Computed values

tetragonal Cu2 In1 Lu1 Ni2 in P-4m2, tetragonal | DFT (PBEsol) | conventional cell volume 170.4 Å³ | number of formula units Z 2
tetragonal Mn1 Nb2 O6 in P4_2/mnm, tetragonal | r2SCAN+U | conventional cell volume (18 atoms) 212.4 Å³
trigonal Al6 As8 B1 Sc1 in P3m1, trigonal | DFT (PBEsol) | conventional cell volume 356.1 Å³ | number of formula units Z 1
delta-Ni2Al3 in P-3m1, trigonal | DFT (PBEsol) | conventional cell volume (5 atoms) 67.47 Å³ | volume per atom 13.49 Å³
orthorhombic C1 Hf1 Nb2 in Cmmm, orthorhombic | MACE-MPA-0 (machine-learned potential) | conventional cell volume (Z = 2) 131.1 Å³
triclinic Au4 La5 Ni4 Y1 in P-1, triclinic | hybrid DFT (HSE06) | conventional cell volume (Z = 1) 330.0 Å³
TaNb2C2 in R-3m | DFT (r2SCAN) | conventional cell volume (hexagonal axes, Z = 3) 193.4 Å³ | volume per atom 12.89 Å³
wurtzite BeO in P6_3mc, hexagonal | RPBE | conventional cell volume 28.77 Å³ | number of atoms in the cell 4 | volume per atom 7.193 Å³
cubic Cu1 Ga1 Ni1 Ru1 in F-43m, cubic | HISS | conventional cell volume (Z = 4) 194.9 Å³ | volume per atom 12.18 Å³
tetragonal Hg3 S5 Zn2 in I-4m2, tetragonal | hybrid DFT (HSE06) | conventional cell volume 468.6 Å³ | number of atoms in the cell 20
MnCu3Te2Se2 in Cmm2 | DFT (r2SCAN) | conventional cell volume 372.0 Å³ | number of formula units Z 2 | volume per atom 23.25 Å³
tetragonal B1 Co2 in I4/mcm, tetragonal | PET-OMat-S (machine-learned potential) | conventional cell volume (12 atoms) 103.9 Å³
orthorhombic Co7 Dy2 In16 in Cmmm, orthorhombic | DFT (PBE) | conventional cell volume (Z = 2) 1018 Å³
orthorhombic Br1 Cl1 Ni2 Se2 in Pmm2, orthorhombic | r2SCAN+rVV10 | conventional cell volume 120.7 Å³ | number of formula units Z 1 | volume per atom 20.12 Å³
Al2S2Te in I41md | DFT (r2SCAN) (remark: doubtful: two programs disagree under PBEsol) | conventional cell volume 513.4 Å³ | number of atoms in the cell 20
PbFBr in C2/m | rev-vdW-DF2 | conventional cell volume (Z = 4) 324.0 Å³
A15 Nb3Ge in Pm-3n | MACE-MPA-0 (machine-learned potential) | conventional cell volume (Z = 2) 136.6 Å³ | volume per atom 17.07 Å³
cubic Cl1 Rb1 in Pm-3m, cubic | r2SCAN0 | conventional cell volume 60.26 Å³ | number of formula units Z 1 | volume per atom 30.13 Å³
monoclinic Al1 In3 Sc2 Te8 in C2/m, monoclinic | DFT (r2SCAN) | conventional cell volume 918.1 Å³ | number of formula units Z 2
tetragonal Hg1 S2 Zn1 in I-42d, tetragonal | r2SCAN+D3(BJ)-ATM | conventional cell volume 355.9 Å³ | number of formula units Z 4
triclinic Br2 Pd1 Se6 in P-1, triclinic | vdW-DF2 | conventional cell volume (Z = 1) 276.5 Å³ | volume per atom 30.72 Å³
tetragonal Al4 Sr1 in I4/mmm, tetragonal | WC | conventional cell volume (10 atoms) 218.6 Å³
bcc Nb | MACE-MPA-0 (machine-learned potential) | conventional cell volume (2 atoms) 36.50 Å³
B2 YRh | r2SCAN+rVV10 | conventional cell volume 39.38 Å³ | number of formula units Z 1 | volume per atom 19.69 Å³